Task: estimate the r2SCAN result for CGe₄O₆ (F-43m).
Answer: E_form -1.28 eV atom⁻¹

Q: What does r2SCAN give for Al₉Rh₃Y₂ (Cmcm)?
A: The E_form is -0.89 eV atom⁻¹.

Q: What does RPA@r²SCAN give for Li₂MgN₂Zn (R3m)?
A: The E_form is -0.59 eV atom⁻¹.

Task: estimate the SevenNet-0 (machine-learned potential) result for ZrTa2Al4 (I4/mmm).
Answer: E_form -0.33 eV atom⁻¹

Q: What does r²SCAN+rVV10 give for Cr₂SbTe₆ (P-31m)?
A: The E_form is -0.27 eV atom⁻¹.

Task: estimate the r2SCAN result for Mn₃MoTe₄ (P-43m) (remark: doubtful).
Answer: E_form -0.35 eV atom⁻¹

Task: estimate the r²SCAN+rVV10 result for BeHg₃S₄ (I-42m).
Answer: E_form -0.44 eV atom⁻¹

Task: estimate the HSE06 result for TiRu4Ge3 (Pmmm) (remark: doubtful: it includes the strain energy of another functional's geometry).
Answer: E_form -0.63 eV atom⁻¹

Q: What does r2SCAN give for Mn₃₁Si₁₂ (P321)?
A: The E_form is -0.24 eV atom⁻¹.

Task: estimate the r2SCAN result for AuInTi (F-43m).
Answer: E_form -0.38 eV atom⁻¹

Q: What does r2SCAN give for CrFe₂Pd₆ (Fmmm)?
A: The E_form is -0.17 eV atom⁻¹.

Q: What does r²SCAN+rVV10 give for Ag₂Br₆Rb (C2/m)?
A: The E_form is -0.56 eV atom⁻¹.

Q: What does PBEsol give for BeCuSe₂ (I-42d)?
A: The E_form is -0.40 eV atom⁻¹.

Q: What does vdW-DF2 give for BCu₆Y₂ (Fm-3m)?
A: The E_form is -0.04 eV atom⁻¹.

Q: What does r²SCAN+U+rVV10 give for FeO₆Si₂Zn (C2/c)?
A: The E_form is -2.50 eV atom⁻¹.

Task: estimate the r2SCAN result for TiTa5Nb6 (Immm).
Answer: E_form 0.02 eV atom⁻¹

Task: estimate the r2SCAN result for Ca2YMg (P4mm).
Answer: E_form 0.00 eV atom⁻¹

Task: estimate the r²SCAN+rVV10 result for Br₆InK₂La (P2₁/c).
Answer: E_form -1.82 eV atom⁻¹

Q: What does vdW-DF-cx give for C₃W₂ (P6₃/mmc)?
A: The E_form is 0.44 eV atom⁻¹.

Task: estimate the r²SCAN+U result for CrGaO₆V (P4₂nm).
Answer: E_form -2.11 eV atom⁻¹

Q: What does r2SCAN give for CuS₂Tm (Pnma)?
A: The E_form is -1.61 eV atom⁻¹.

Q: What does PBEsol give for Ir₅Tl (Cmmm)?
A: The E_form is 0.35 eV atom⁻¹.

Q: What does r2SCAN give for AuCaSi (Imm2)?
A: The E_form is -0.74 eV atom⁻¹.

Task: estimate the TM result for CrPd2Rh (P4/mmm) (remark: doubtful: it includes the strain energy of another functional's geometry).
Answer: E_form 0.00 eV atom⁻¹

Task: estimate the r²SCAN+U result for orthorhombic holmium chromite.
Answer: E_form -3.27 eV atom⁻¹

Task: estimate the r2SCAN result for ordered Ba₀.₅Sr₀.₅Ga (Amm2).
Answer: E_form -0.45 eV atom⁻¹

Task: estimate the r²SCAN+rVV10 result for CdI₆Np (P-31m).
Answer: E_form -0.95 eV atom⁻¹

Q: What does r2SCAN give for As₃C₃Hf₄Mo₂ (C2/c)?
A: The E_form is -0.82 eV atom⁻¹.

Task: estimate the MS2 result for α-quartz-type GaAsO4 (P3121).
Answer: E_form -1.59 eV atom⁻¹
Experimentally, it has a formation enthalpy of -240.6 kcal/mol (298 K).

Task: estimate the r2SCAN result for PtCuZn (Imm2).
Answer: E_form -0.36 eV atom⁻¹

Task: estimate the r2SCAN result for YCuOBr2 (Cmme).
Answer: E_form -2.06 eV atom⁻¹

Q: What does SCAN give for spinel MnO₄V₂?
A: The E_form is -2.50 eV atom⁻¹.